Formula  Space group  Case  Theory  Remark  Result
MgMnPt2N  P4/mmm  -  MACE-MPA-0 (machine-learned potential)  not the ground state  bulk modulus 141 GPa
monoclinic Cu6ZnGa2  C2/m, monoclinic  -  r²SCAN  -  interband ε2 (0.5 eV) 54; interband ε2 (0.75 eV) 34; interband ε2 (1 eV) 16; interband ε2 (1.25 eV) 10; interband ε2 (1.5 eV) 8.5; interband ε2 (2 eV) 11
film of TiC(100) (Fm-3m) on Mo(100) (Im-3m)  -  -  r2SCAN+rVV10  -  work of separation 5.41 J/m²; shortest distance across 2.05 Å; contact potential 0.713 eV
MgAuAg3  Cmcm  (001) surface, 8.1 Å film  PBEsol  -  work function 4.26 eV
orthorhombic Mg5Pd6Sn  Cmmm, orthorhombic  -  r²SCAN  -  colour CIELAB (L*) 81; colour CIELAB (a*) 3; colour CIELAB (b*) 19; colour CIELAB (C*) 20
L12 ZrIr3  Pm-3m  (111) surface  r2SCAN+rVV10  -  work function 4.80 eV
NdMnO3  Pnma  -  r2SCAN+U  -  formation energy -2.97 eV per atom
triclinic Bi2O(SeO3)2  P-1, triclinic  -  HSE06+D3  -  volume 15.2 Å³ per atom
monoclinic C8H16CuF6N4O4V  P2/c, monoclinic  -  r2SCAN+rVV10  -  mean Bader basin volume (N) 11.6 Å³; mean Bader basin volume (H) 3.5 Å³; mean Bader basin volume (Cu) 9.6 Å³; mean Bader basin volume (V) 6.4 Å³; mean Bader basin volume (C) 9.3 Å³; mean Bader basin volume (O) 21.2 Å³
D019 Ti3Sn  -  -  r²SCAN  -  formation energy -0.33 eV per atom
β-WCl6  -  -  r2SCAN+rVV10  -  electron effective mass 1.30 electron masses
triclinic C13H9FO3  P-1, triclinic  -  r2SCAN+rVV10  -  mean Bader charge (C) 0.23 e; mean Bader charge (H) 0.15 e; mean Bader charge (O) -1.23 e; mean Bader charge (F) -0.70 e
monoclinic Sc5Pt2Ga5  C2/m, monoclinic  -  r²SCAN  -  states at Fermi level with spin-orbit coupling 0.48 per eV per atom
orthorhombic K2CuVS4  Fddd, orthorhombic  -  r2SCAN+rVV10  -  electron density of states mass 4.5 m_e; effective density of conduction states at 300 K 2.4e+20 per cm³; distance to the next conduction band 0.00 eV; hole mass 1.9 m_e; hole density of states mass 4.3 m_e; effective density of valence states at 300 K 2.2e+20 per cm³
monoclinic NdCuS2  P21/c, monoclinic  Cl replacing S, atomic position 4e: 0.09, 0.73, 0.5  r2SCAN with HSE06 band edges  4f levels left out  transition level above valence band (+1/0) 2.05 eV; transition level below conduction band (+1/0) 0.02 eV
rhombohedral HoOF  -  -  PBEsol  -  volume 12.9 Å³ per atom